First-principles data

Lu2Cu(SO4)2(TeO3)2 (P-1), (01-1) surface, ending in O over O, half a plane of S, O, O and Lu, from the bulk band edges
functional: r2SCAN
surface ionisation energy: 8.76 eV

PtS<sub>2</sub> (R-3m, no. 166)
functional: r²SCAN+rVV10
basal-plane hole effective mass: 1.0 mₑ
hole effective mass along c: 2.1 mₑ

K<sub>2</sub>Tl<sub>3</sub>InBr<sub>6</sub> (C2, no. 5)
functional: B3PW91
computed band gap: 3.73 eV

MgCo5MnO12 (P1)
functional: r²SCAN+U+rVV10
width of the fully spin-polarized energy window below the VBM: 0.11 eV
absolute difference between majority- and minority-spin CBM energies: 0.02 eV